Simulation summary

Crystal, Space group, Case, Theory, Remark, Result, measured
tetragonal AuIn4Sr5, "P4/mmm, No. 123", -, r²SCAN, -, volume-normalised absorption cross-section of a small spherical particle in water over 400–700 nm 33 μm²/μm³; volume-normalised absorption cross-section of a small spherical particle in water over 700–1350 nm 6.4 μm²/μm³, -
tetragonal AgF6KNi2 (110) surface, "P4/mmm, No. 123", -, r2SCAN+U, -, surface energy σ 0.73 J m-2, -
rhombohedral Ba6NP3, "R-3, No. 148", -, r2SCAN+rVV10, -, band gap pressure coefficient 5.0 meV/GPa; calculated derivative of the band gap with respect to ln V -0.13 eV; calculated volume deformation potential of the minimum direct band gap 0.02 eV; hydrostatic bulk modulus 25.0 GPa, -
SrMg2H6, P-31m, -, r²SCAN, -, lowest optical phonon frequency at Γ (imaginary shown as negative) 110.6 cm-1, -
tetragonal Ba2IrO4, "P4/mmm, No. 123", -, r²SCAN, -, elastic modulus c11 132 GPa; elastic modulus c12 23.8 GPa; elastic modulus c13 33.1 GPa; elastic modulus c33 123 GPa; elastic modulus c44 25.5 GPa; elastic modulus c66 26.2 GPa, -
triclinic CrMoTa4Ti4, "P-1, No. 2", -3.6% isotropic strain within the (001) plane, GGA-PBEsol, -, lowest optical phonon frequency at Γ (imaginary shown as negative) 90.02 cm-1, -
Rb3CrV2O8, P-3m1, -, HSE, -, calculated bandgap 4.05 eV, -
Rb3Nd2DySe6, C2/m, -, r2SCAN+rVV10, 4f levels left out, hull distance 3 meV atom⁻¹; mass density 5.20 g/cm^3, -
rhombohedral AlGaSb2, "R3m, No. 160", -, r2SCAN+rVV10 and r2SCAN, -, maximum e_33 over all directions 0.18 C m⁻²; piezoelectric coefficient d_33 maximized over crystal orientation 2.1 pC/N; largest shear piezoelectric strain coefficient 3.8 pC/N; unsigned hydrostatic piezo coefficient d_h 0.0 pC/N; largest longitudinal piezoelectric voltage constant 17.3 mV m/N; largest squared electromechanical coupling coefficient for thickness vibration 0.2 %, -
tetragonal Cd2MgTe4Zn, "I-4, No. 82", Al(Mg), HSE, -, (+/0) CTL above the VBM 2.12 eV; (+/0) CTL below the CBM 0.02 eV, -
beta-Na2S2, P63/mmc, at 300 K, r²SCAN, -, median heat-carrier MFP 6.2 nm; median v_g (heat carriers) 2.5 km/s; τ_median of heat-conducting phonons 2.6 ps, -
C6H4Cl2O2, P21/c, -, r2SCAN+rVV10, -, "calculated smallest direct band-gap energy E_g,dir 3.96 eV", -
rhombohedral CoO24P6W3, "R3, No. 146", -, r2SCAN+U, -, hull distance 17 meV atom⁻¹; mass density 4.21 g/cm^3, -
monoclinic CSbTi4, "C2/c, No. 15", -, r²SCAN, -, unscreened Drude plasma frequency ħω_p 1.92 eV; unscreened plasma energy (minimum over polarisation directions) 1.67 eV; first (lowest) plasmon energy 17.68 eV; solar absorptance α_s (opaque) 47 %; VLT (10 nm film) 26 %; hyperbolic window width 0.00 eV, -
zinc-blende GaP, F-43m, Zn on Ga's site, HSE, -, (0/-) CTL above the VBM 0.06 eV; (0/-) CTL below the CBM 2.21 eV, "GaP (F-43m): defect level above the valence band 0.07 eV (for Zn, acceptor); GaP (zincblende, F-43m): defect level above the valence band 0.0697 eV (for Zn, shallow acceptor, Ga site)"
hexagonal BaLaPd4Sn2, "P-6m2, No. 187", -, r²SCAN, -, ε_2 at 0.5 eV excluding the intraband (Drude) term 32; ε_2 at 0.75 eV excluding the intraband (Drude) term 22; ε_2 at 1 eV excluding the intraband (Drude) term 15; ε_2 at 1.25 eV excluding the intraband (Drude) term 8.1; ε_2 at 1.5 eV excluding the intraband (Drude) term 6.6; ε_2 at 2 eV excluding the intraband (Drude) term 7.5, -
Ni2CoTi3(PO4)6, P1, -, r2SCAN+U shifted to the HSE06 gap, -, "calculated absorption onset energy minus bandgap 0.21 eV; direct absorption onset at α = 10 μm⁻¹ 4.22 eV; linear absorption coefficient (direct transitions, 589 nm) 0.00 per μm; ideal solar cell efficiency for a 0.5 μm thick absorber with direct absorption only 7.0 %", -
orthorhombic ytterbium orthoaluminate, "Pnma, No. 62", at a temperature of 300 K, r²SCAN, -, lattice thermal conductivity along the a axis within a single 100 nm grain 5.5 W/(m K); b-axis lattice thermal conductivity of a single 100 nm grain 6.3 W/(m K); intragranular κ_lat along the c axis (grain size 100 nm) 5.9 W/(m K), -
tetragonal Pt4Sb4Ti3, "I-42m, No. 121", n-type carriers, r2SCAN + SOC, "The undoped crystal's own electrons and holes change the coefficient by 10 μV/K or more up to 10¹⁹ per cm³ at 900 K, and the second set's often at heavier doping and lower temperature too. Those values hang on the gap, and on giving electrons and holes the same relaxation time. HSE06 gives these bands a gap of 1.37 eV", highest power factor normalised by the relaxation time at 300 K 8.1 ×10¹⁰ W/(m K² s); highest power factor normalised by the relaxation time at 600 K 21 ×10¹⁰ W/(m K² s); highest power factor normalised by the relaxation time at 900 K 30 ×10¹⁰ W/(m K² s), -
BaSiO3, P212121, Si vacancy, r2SCAN with HSE06 band edges, -, (2+/+) CTL above the VBM 0.96 eV; (2+/+) CTL below the CBM 5.42 eV; (+/0) CTL above the VBM 1.74 eV; (+/0) CTL below the CBM 4.63 eV; (0/-) CTL above the VBM 2.31 eV; (0/-) CTL below the CBM 4.07 eV, -
rhombohedral F6MoW, "R-3, No. 148", -, HSE, -, calculated bandgap 3.20 eV, -
tetragonal FK5O16Pr4Si4, "I-4, No. 82", -, r²SCAN, -, elastic modulus c16 -12.0 GPa, -
AgCu2SbS4, I-42m, -, r²SCAN, -, mean CLTE (100 K) 5.0 ×10⁻⁶ K⁻¹; mean CLTE (200 K) 9.3 ×10⁻⁶ K⁻¹; mean CLTE (300 K) 10.6 ×10⁻⁶ K⁻¹; mean CLTE (400 K) 11.2 ×10⁻⁶ K⁻¹; mean CLTE (500 K) 11.5 ×10⁻⁶ K⁻¹; mean CLTE (700 K) 11.7 ×10⁻⁶ K⁻¹, -
rhombohedral Al5As7GaIn, "R3m, No. 160", -, HSE, -, calculated bandgap 1.54 eV, -
monoclinic titanium triselenide, "P21/m, No. 11", applied [010]–[100] shear of +3.6%, rVV10, without LO-TO splitting, ω_max(Γ) 308 cm-1, -
monoclinic AsBrO8P2, "C2/m, No. 12", -, r²SCAN, -, arsenic 4s occupation number per atom 0.6; band center ε_4s − E_VBM of occupied As states -13.30 eV; arsenic 4p occupation number per atom 1.2; band center ε_4p − E_VBM of occupied As states -9.43 eV; phosphorus 3p occupation number per atom 1.0; band center ε_3p − E_VBM of occupied P states -6.81 eV, -
Y2Co2Ga3, C2/m, -, r²SCAN, -, gallium 4p occupation number per atom 2.3; DOS-weighted average of E − E_F over occupied Ga 4p states -3.05 eV, -
Td-WTe2/ML PtTe2 junction, -, -, r2SCAN+rVV10, -, unrelaxed interfacial cleavage energy 0.251 J m-2; equilibrium interlayer distance d_eq 3.578 Å; work function Φ of the contact 4.729 eV; ΔE_vac on adding the sheet 0.055 eV, -
tetragonal LaSeSn, "I4/mmm, No. 139", -, r2SCAN+rVV10, -, electronic density of states at the Fermi level N(E_F) 0.47 per eV per atom, -
orthorhombic CsI4Rb3, "Cmmm, No. 65", -, r2SCAN shifted to the HSE06 gap + SOC, -, "direct absorption onset at α = 1 μm⁻¹ 4.63 eV; calculated absorption onset energy minus bandgap 0.03 eV; direct absorption onset at α = 10 μm⁻¹ 5.40 eV; linear absorption coefficient (direct transitions, 589 nm) 0.00 per μm; ideal solar cell efficiency for a 0.5 μm thick absorber with direct absorption only 0.0 %", -
NaBaP, P-62m, -, r2SCAN+rVV10, -, basal-plane hole effective mass 0.96 m₀; effective mass of holes in the c direction 0.21 m₀, -
tetragonal Au4In2SbSn, "I4/mmm, No. 139", -, r2SCAN+D3(BJ)+SOC, doubtful, electronic density of states near the Fermi level (within about 0.2 eV) 0.320 states/eV per atom, -